Calculated properties

We ran r²SCAN+rVV10 shifted to the HSE06 gap on BaSb<sub>2</sub>Se<sub>4</sub> (space group P2<sub>1</sub>/c) and found that its principal refractive index at 589 nm (23° from a) is 3.54, its refractive index along the b axis at 589 nm is 3.79 and its refractive index (589 nm, 65° from c) is 4.85.
We ran r²SCAN shifted to the HSE06 gap+SOC on B<sub>2</sub>BiLiO<sub>5</sub> (space group C2/c) and found that its refractive index along the b axis at 589 nm is 1.85, its refractive index along the c axis at 589 nm is 1.88 and its refractive index n at 589 nm for polarisation normal to (100) is 1.99.
We ran r²SCAN shifted to the HSE06 gap on calcium monoaluminate (CaAl<sub>2</sub>O<sub>4</sub>) (space group P2<sub>1</sub>/m) and found that its index of refraction for a-polarized light (589 nm) is 1.72, its refractive index along the b axis at 589 nm is 1.73 and its refractive index n for 589 nm light polarised normal to (001) is 1.75. In experiments on CaAl2O4 (P21/c), the refractive index is 1.643 (at 589 nm).
We ran r²SCAN+rVV10 shifted to the HSE06 gap on CaPb<sub>4</sub>Te<sub>5</sub> (space group I4/mmm) and found that its ordinary index n<sub>o</sub> at 589 nm (E ⊥ c) is 7.17 and its refractive index along the c axis at 589 nm is 6.03.
We ran r²SCAN shifted to the HSE06 gap on strontium orthoborate (Sr<sub>3</sub>(BO<sub>3</sub>)<sub>2</sub>) (space group C2/m) and found that its refractive index (589 nm, 5° from c) is 1.69, its refractive index along the b axis at 589 nm is 1.73 and its index of refraction at 589 nm approximately perpendicular to the bc-plane is 1.75.
When F<sub>8</sub>Sr<sub>2</sub>Y (space group P-1) is calculated with r²SCAN shifted to the HSE06 gap, the 589 nm refractive index along an indicatrix axis inclined at 34° to b is 1.55, the 589 nm refractive index along an indicatrix axis inclined at 56° to b is 1.57 and the refractive index (589 nm, 35° from c) is 1.94.
We ran r²SCAN+U shifted to the HSE06 gap on B<sub>2</sub>MgMn<sub>2</sub>O<sub>6</sub> (space group R-3) and found that its ordinary index n<sub>o</sub> at 589 nm (E ⊥ c) is 1.83 and its refractive index along the c axis at 589 nm is 1.74.
We ran r²SCAN+U shifted to the HSE06 gap on Mn2ZrSnO6 (space group R3) and found that its ordinary index n<sub>o</sub> at 589 nm (E ⊥ c) is 2.07 and its refractive index along the c axis at 589 nm is 2.03.
When Br<sub>6</sub>CsSnTl (space group P312) is calculated with r²SCAN+rVV10 shifted to the HSE06 gap, the ordinary index n<sub>o</sub> at 589 nm (E ⊥ c) is 1.91 and the refractive index along the c axis at 589 nm is 1.85.
When LuAM (LuAM) is calculated with r²SCAN shifted to the HSE06 gap, the refractive index (589 nm, 7° from c) is 1.85, the refractive index along the b axis at 589 nm is 1.86 and the index of refraction at 589 nm approximately perpendicular to the bc-plane is 1.87.
We ran r²SCAN shifted to the HSE06 gap on Mg<sub>3</sub>NpO<sub>6</sub> (space group R-3) and found that its ordinary index n<sub>o</sub> at 589 nm (E ⊥ c) is 1.96 and its refractive index along the c axis at 589 nm is 1.95.
We ran r²SCAN+rVV10 shifted to the HSE06 gap on C4H5LiO6 (space group P21) and found that its refractive index along the b axis at 589 nm is 1.51, its refractive index (589 nm, 49° from c) is 1.56 and its principal refractive index at 589 nm (31° from a) is 1.64.
We ran r²SCAN shifted to the HSE06 gap on AsCa<sub>2</sub>NZn (space group P2<sub>1</sub>/m) and found that its refractive index (589 nm, 4° from c) is 2.94, its index of refraction at 589 nm approximately perpendicular to the bc-plane is 3.21 and its refractive index along the b axis at 589 nm is 3.41.
When CuF<sub>6</sub>Pd<sub>2</sub> (space group P4<sub>2</sub>/mnm) is calculated with r²SCAN shifted to the HSE06 gap, the ordinary index n<sub>o</sub> at 589 nm (E ⊥ c) is 1.87 and the refractive index along the c axis at 589 nm is 1.85.
When CaO<sub>9</sub>Zr<sub>4</sub> (space group C2/m) is calculated with r²SCAN shifted to the HSE06 gap, the refractive index (589 nm, 31° from c) is 2.05, the principal refractive index at 589 nm (29° from a) is 2.11 and the refractive index along the b axis at 589 nm is 2.13.
We ran r²SCAN+rVV10 shifted to the HSE06 gap on C<sub>30</sub>H<sub>28</sub>Co<sub>2</sub>N<sub>6</sub>O<sub>10</sub> (space group P-1) and found that its refractive index (589 nm, 25° from c) is 1.61, its refractive index n at 589 nm for polarisation normal to (100) is 1.79 and its 589 nm refractive index along an indicatrix axis inclined at 7° to b is 1.86.
When rhodium sulphate (Rh<sub>2</sub>(SO<sub>4</sub>)<sub>3</sub>) (space group R-3) is calculated with r²SCAN shifted to the HSE06 gap, the ordinary index n<sub>o</sub> at 589 nm (E ⊥ c) is 2.02 and the refractive index along the c axis at 589 nm is 2.00.
When AgO<sub>8</sub>W<sub>2</sub>Y (space group C2/m) is calculated with r²SCAN shifted to the HSE06 gap, the refractive index along the b axis at 589 nm is 2.17, the refractive index (589 nm, 17° from c) is 2.19 and the principal refractive index at 589 nm (21° from a) is 2.22.
When Cl<sub>6</sub>KScSr (space group P-31c) is calculated with r²SCAN+rVV10 shifted to the HSE06 gap, the ordinary index n<sub>o</sub> at 589 nm (E ⊥ c) is 1.68 and the refractive index along the c axis at 589 nm is 1.67.
We ran r²SCAN shifted to the HSE06 gap on copper(II) hexafluorozirconate (CuZrF<sub>6</sub>) (space group I4/mmm) and found that its ordinary index n<sub>o</sub> at 589 nm (E ⊥ c) is 1.43 and its refractive index along the c axis at 589 nm is 1.41.
When La3NSe3 (space group Pnma) is calculated with r²SCAN+rVV10 shifted to the HSE06 gap, the index of refraction for a-polarized light (589 nm) is 2.91, the refractive index along the b axis at 589 nm is 2.86 and the refractive index along the c axis at 589 nm is 2.90.
When LiUCl4 (space group I41/a) is calculated with r²SCAN+U shifted to the HSE06 gap, the ordinary index n<sub>o</sub> at 589 nm (E ⊥ c) is 1.86 and the refractive index along the c axis at 589 nm is 1.90.
When C<sub>2</sub>I<sub>12</sub>NY<sub>7</sub> (space group P-1) is calculated with r²SCAN+rVV10 shifted to the HSE06 gap, the 589 nm refractive index along an indicatrix axis inclined at 40° to b is 2.39, the refractive index (589 nm, 32° from c) is 2.42 and the principal refractive index at 589 nm (20° from a) is 2.53.
We ran r²SCAN+U shifted to the HSE06 gap on AsCdNi<sub>2</sub>O<sub>6</sub> (space group P1) and found that its 589 nm refractive index along an indicatrix axis inclined at 54° to b is 2.46, its refractive index (589 nm, 18° from c) is 3.11 and its index of refraction for a-polarized light (589 nm) is 3.91.